Computed values

Cs5NaBr6 (C2/m) was studied in r2SCAN+rVV10 shifted to the HSE06 gap, where its energy at which direct absorption first reaches 1 per micrometre equals 5.39 eV, its calculated excess of the optical onset over the energy gap equals 0.03 eV, its energy at which direct absorption first reaches 10 per micrometre equals 6.01 eV, its α_direct at λ = 589 nm equals 0.00 per μm and its ideal solar cell efficiency for a 0.5 μm thick absorber with direct absorption only equals 0.0 %.
Within r2SCAN+rVV10 shifted to the HSE06 gap, C6H14CuN4O12 (P-1) is found to have an energy at which direct absorption first reaches 1 per micrometre of 5.19 eV, a calculated excess of the optical onset over the energy gap of 0.91 eV, an energy at which direct absorption first reaches 10 per micrometre of 6.60 eV, an α_direct at λ = 589 nm of 0.00 per μm and an ideal solar cell efficiency for a 0.5 μm thick absorber with direct absorption only of 0.0 %.
Within r2SCAN shifted to the HSE06 gap, TlAgSO4 (P63) is found to have an energy at which direct absorption first reaches 1 per micrometre of 5.06 eV, a calculated excess of the optical onset over the energy gap of 0.31 eV, an energy at which direct absorption first reaches 10 per micrometre of 5.56 eV, an α_direct at λ = 589 nm of 0.00 per μm and an ideal solar cell efficiency for a 0.5 μm thick absorber with direct absorption only of 0.0 %.
strontium hypophosphite (C2/c) was studied in r2SCAN+rVV10 shifted to the HSE06 gap, where its energy at which direct absorption first reaches 1 per micrometre equals 7.14 eV, its calculated excess of the optical onset over the energy gap equals 0.12 eV, its energy at which direct absorption first reaches 10 per micrometre equals 7.55 eV, its α_direct at λ = 589 nm equals 0.00 per μm and its ideal solar cell efficiency for a 0.5 μm thick absorber with direct absorption only equals 0.0 %.
Within r2SCAN+rVV10 shifted to the HSE06 gap, C18H20O2 (P-1) is found to have an energy at which direct absorption first reaches 1 per micrometre of 4.64 eV, a calculated excess of the optical onset over the energy gap of 0.06 eV, an energy at which direct absorption first reaches 10 per micrometre of 4.73 eV, an α_direct at λ = 589 nm of 0.00 per μm and an ideal solar cell efficiency for a 0.5 μm thick absorber with direct absorption only of 0.0 %.
Within r2SCAN shifted to the HSE06 gap, strontium orthostannate (Pbam) is found to have an energy at which direct absorption first reaches 1 per micrometre of 4.27 eV, a calculated excess of the optical onset over the energy gap of 0.13 eV, an energy at which direct absorption first reaches 10 per micrometre of 5.22 eV, an α_direct at λ = 589 nm of 0.00 per μm and an ideal solar cell efficiency for a 0.5 μm thick absorber with direct absorption only of 0.0 %.
Within r2SCAN+rVV10 shifted to the HSE06 gap, CsBaScBr6 (P-31c) is found to have an energy at which direct absorption first reaches 1 per micrometre of 4.93 eV, a calculated excess of the optical onset over the energy gap of 0.00 eV, an energy at which direct absorption first reaches 10 per micrometre of 4.97 eV, an α_direct at λ = 589 nm of 0.00 per μm and an ideal solar cell efficiency for a 0.5 μm thick absorber with direct absorption only of 0.0 %.
Rb6PbBr8 (R-3) was studied in r2SCAN+rVV10 shifted to the HSE06 gap, where its energy at which direct absorption first reaches 1 per micrometre equals 4.99 eV, its calculated excess of the optical onset over the energy gap equals 0.06 eV, its energy at which direct absorption first reaches 10 per micrometre equals 4.99 eV, its α_direct at λ = 589 nm equals 0.00 per μm and its ideal solar cell efficiency for a 0.5 μm thick absorber with direct absorption only equals 0.0 %.
Within r2SCAN+rVV10 shifted to the HSE06 gap, C12H12HgI2N2 (P-1) is found to have an energy at which direct absorption first reaches 1 per micrometre of 3.54 eV, a calculated excess of the optical onset over the energy gap of 0.34 eV, an energy at which direct absorption first reaches 10 per micrometre of 3.90 eV, an α_direct at λ = 589 nm of 0.00 per μm and an ideal solar cell efficiency for a 0.5 μm thick absorber with direct absorption only of 1.3 %.
Within r2SCAN+rVV10 shifted to the HSE06 gap, KTl2AsBr6 (R-3) is found to have an energy at which direct absorption first reaches 1 per micrometre of 3.86 eV, a calculated excess of the optical onset over the energy gap of 0.23 eV, an energy at which direct absorption first reaches 10 per micrometre of 3.87 eV, an α_direct at λ = 589 nm of 0.00 per μm and an ideal solar cell efficiency for a 0.5 μm thick absorber with direct absorption only of 0.1 %.
yttrium chromate(VI) (P-1) was studied in r2SCAN shifted to the HSE06 gap, where its energy at which direct absorption first reaches 1 per micrometre equals 3.48 eV, its calculated excess of the optical onset over the energy gap equals 0.18 eV, its energy at which direct absorption first reaches 10 per micrometre equals 3.80 eV, its α_direct at λ = 589 nm equals 0.00 per μm and its ideal solar cell efficiency for a 0.5 μm thick absorber with direct absorption only equals 1.3 %.
KPa(AsO4)2 (P-3m1) was studied in r2SCAN shifted to the HSE06 gap, where its energy at which direct absorption first reaches 1 per micrometre equals 4.99 eV, its calculated excess of the optical onset over the energy gap equals 0.50 eV, its energy at which direct absorption first reaches 10 per micrometre equals 5.48 eV, its α_direct at λ = 589 nm equals 0.00 per μm and its ideal solar cell efficiency for a 0.5 μm thick absorber with direct absorption only equals 0.0 %.
Mn(NH2SO3)2·4H2O (P21/c) was studied in r2SCAN+U+rVV10 shifted to the HSE06 gap, where its energy at which direct absorption first reaches 1 per micrometre equals 7.55 eV, its calculated excess of the optical onset over the energy gap equals 1.90 eV, its energy at which direct absorption first reaches 10 per micrometre equals 8.74 eV, its α_direct at λ = 589 nm equals 0.00 per μm and its ideal solar cell efficiency for a 0.5 μm thick absorber with direct absorption only equals 0.0 %.
Within r2SCAN+U shifted to the HSE06 gap, cobalt pyrophosphate (P-1) is found to have an energy at which direct absorption first reaches 1 per micrometre of 4.99 eV, a calculated excess of the optical onset over the energy gap of 0.12 eV, an energy at which direct absorption first reaches 10 per micrometre of 6.28 eV, an α_direct at λ = 589 nm of 0.00 per μm and an ideal solar cell efficiency for a 0.5 μm thick absorber with direct absorption only of 0.0 %.
Cs3BaSr2Cl9 (P-3m1) was studied in r2SCAN+rVV10 shifted to the HSE06 gap, where its energy at which direct absorption first reaches 1 per micrometre equals 6.43 eV, its calculated excess of the optical onset over the energy gap equals 0.21 eV, its energy at which direct absorption first reaches 10 per micrometre equals 7.28 eV, its α_direct at λ = 589 nm equals 0.00 per μm and its ideal solar cell efficiency for a 0.5 μm thick absorber with direct absorption only equals 0.0 %.
Within r2SCAN+rVV10 shifted to the HSE06 gap, Cs2RbSr2Br7 (I4/mmm) is found to have an energy at which direct absorption first reaches 1 per micrometre of 5.48 eV, a calculated excess of the optical onset over the energy gap of 0.20 eV, an energy at which direct absorption first reaches 10 per micrometre of 6.46 eV, an α_direct at λ = 589 nm of 0.00 per μm and an ideal solar cell efficiency for a 0.5 μm thick absorber with direct absorption only of 0.0 %.
K2LiCrH6 (P-3m1) was studied in r2SCAN shifted to the HSE06 gap, where its energy at which direct absorption first reaches 1 per micrometre equals 5.07 eV, its calculated excess of the optical onset over the energy gap equals 0.31 eV, its energy at which direct absorption first reaches 10 per micrometre equals 5.70 eV, its α_direct at λ = 589 nm equals 0.00 per μm and its ideal solar cell efficiency for a 0.5 μm thick absorber with direct absorption only equals 0.0 %.
Within r2SCAN shifted to the HSE06 gap, Na14Mg2S9 (P-3) is found to have an energy at which direct absorption first reaches 1 per micrometre of 3.66 eV, a calculated excess of the optical onset over the energy gap of 0.07 eV, an energy at which direct absorption first reaches 10 per micrometre of 4.41 eV, an α_direct at λ = 589 nm of 0.00 per μm and an ideal solar cell efficiency for a 0.5 μm thick absorber with direct absorption only of 0.7 %.
Within r2SCAN+rVV10 shifted to the HSE06 gap, C17H10Br2F2N6 (P21/m) is found to have an energy at which direct absorption first reaches 1 per micrometre of 3.61 eV, a calculated excess of the optical onset over the energy gap of 0.06 eV, an energy at which direct absorption first reaches 10 per micrometre of 4.12 eV, an α_direct at λ = 589 nm of 0.00 per μm and an ideal solar cell efficiency for a 0.5 μm thick absorber with direct absorption only of 0.8 %.
Within r2SCAN+U shifted to the HSE06 gap, NiV2(NH3)2O6 (Pnma) is found to have an energy at which direct absorption first reaches 1 per micrometre of 3.11 eV, a calculated excess of the optical onset over the energy gap of 0.06 eV, an energy at which direct absorption first reaches 10 per micrometre of 4.17 eV, an α_direct at λ = 589 nm of 0.00 per μm and an ideal solar cell efficiency for a 0.5 μm thick absorber with direct absorption only of 2.8 %.
C28H26Cl6N4Pt (P-1) was studied in r2SCAN+rVV10 shifted to the HSE06 gap, where its energy at which direct absorption first reaches 1 per micrometre equals 3.36 eV, its calculated excess of the optical onset over the energy gap equals 0.15 eV, its energy at which direct absorption first reaches 10 per micrometre equals 3.69 eV, its α_direct at λ = 589 nm equals 0.00 per μm and its ideal solar cell efficiency for a 0.5 μm thick absorber with direct absorption only equals 2.2 %.
C13H12ClNO (P-1) was studied in r2SCAN+rVV10 shifted to the HSE06 gap, where its energy at which direct absorption first reaches 1 per micrometre equals 4.46 eV, its calculated excess of the optical onset over the energy gap equals 0.08 eV, its energy at which direct absorption first reaches 10 per micrometre equals 4.55 eV, its α_direct at λ = 589 nm equals 0.00 per μm and its ideal solar cell efficiency for a 0.5 μm thick absorber with direct absorption only equals 0.0 %.
Within r2SCAN+rVV10 shifted to the HSE06 gap, RbSrZnBr5 (C2/c) is found to have an energy at which direct absorption first reaches 1 per micrometre of 5.16 eV, a calculated excess of the optical onset over the energy gap of 0.08 eV, an energy at which direct absorption first reaches 10 per micrometre of 5.82 eV, an α_direct at λ = 589 nm of 0.00 per μm and an ideal solar cell efficiency for a 0.5 μm thick absorber with direct absorption only of 0.0 %.
Within r2SCAN+U shifted to the HSE06 gap, MgVAs2O7 (P21/c) is found to have an energy at which direct absorption first reaches 1 per micrometre of 3.67 eV, a calculated excess of the optical onset over the energy gap of 0.06 eV, an energy at which direct absorption first reaches 10 per micrometre of 4.42 eV, an α_direct at λ = 589 nm of 0.00 per μm and an ideal solar cell efficiency for a 0.5 μm thick absorber with direct absorption only of 0.6 %.
Within r2SCAN shifted to the HSE06 gap, SrAgAsO4 (Cmcm) is found to have an energy at which direct absorption first reaches 1 per micrometre of 4.27 eV, a calculated excess of the optical onset over the energy gap of 1.15 eV, an energy at which direct absorption first reaches 10 per micrometre of 5.33 eV, an α_direct at λ = 589 nm of 0.00 per μm and an ideal solar cell efficiency for a 0.5 μm thick absorber with direct absorption only of 0.0 %.
Sr2H3F (Pmc21) was studied in r2SCAN shifted to the HSE06 gap, where its energy at which direct absorption first reaches 1 per micrometre equals 5.40 eV, its calculated excess of the optical onset over the energy gap equals 0.25 eV, its energy at which direct absorption first reaches 10 per micrometre equals 5.53 eV, its α_direct at λ = 589 nm equals 0.00 per μm and its ideal solar cell efficiency for a 0.5 μm thick absorber with direct absorption only equals 0.0 %.
Within r2SCAN+U shifted to the HSE06 gap, MgV2O4 (I41/a) is found to have an energy at which direct absorption first reaches 1 per micrometre of 2.97 eV, a calculated excess of the optical onset over the energy gap of 0.17 eV, an energy at which direct absorption first reaches 10 per micrometre of 3.00 eV, an α_direct at λ = 589 nm of 0.00 per μm and an ideal solar cell efficiency for a 0.5 μm thick absorber with direct absorption only of 4.2 %.
SiCH2Cl3 (P21/c) was studied in r2SCAN+rVV10 shifted to the HSE06 gap, where its energy at which direct absorption first reaches 1 per micrometre equals 7.19 eV, its calculated excess of the optical onset over the energy gap equals 0.30 eV, its energy at which direct absorption first reaches 10 per micrometre equals 7.44 eV, its α_direct at λ = 589 nm equals 0.00 per μm and its ideal solar cell efficiency for a 0.5 μm thick absorber with direct absorption only equals 0.0 %.
Within r2SCAN shifted to the HSE06 gap, BaCu2F6 (P21/m) is found to have an energy at which direct absorption first reaches 1 per micrometre of 4.80 eV, a calculated excess of the optical onset over the energy gap of 0.03 eV, an energy at which direct absorption first reaches 10 per micrometre of 5.88 eV, an α_direct at λ = 589 nm of 0.00 per μm and an ideal solar cell efficiency for a 0.5 μm thick absorber with direct absorption only of 0.0 %.
Within r2SCAN+rVV10 shifted to the HSE06 gap, SrZn2Cl6 (C2/c) is found to have an energy at which direct absorption first reaches 1 per micrometre of 5.73 eV, a calculated excess of the optical onset over the energy gap of 0.12 eV, an energy at which direct absorption first reaches 10 per micrometre of 6.48 eV, an α_direct at λ = 589 nm of 0.00 per μm and an ideal solar cell efficiency for a 0.5 μm thick absorber with direct absorption only of 0.0 %.
Within r2SCAN+rVV10 shifted to the HSE06 gap, Cs2Li2PbBr6 (C2/m) is found to have an energy at which direct absorption first reaches 1 per micrometre of 4.67 eV, a calculated excess of the optical onset over the energy gap of 0.26 eV, an energy at which direct absorption first reaches 10 per micrometre of 4.81 eV, an α_direct at λ = 589 nm of 0.00 per μm and an ideal solar cell efficiency for a 0.5 μm thick absorber with direct absorption only of 0.0 %.
CaNpVO6 (C2/c) was studied in r2SCAN shifted to the HSE06 gap, where its energy at which direct absorption first reaches 1 per micrometre equals 3.48 eV, its calculated excess of the optical onset over the energy gap equals 0.05 eV, its energy at which direct absorption first reaches 10 per micrometre equals 3.75 eV, its α_direct at λ = 589 nm equals 0.00 per μm and its ideal solar cell efficiency for a 0.5 μm thick absorber with direct absorption only equals 1.3 %.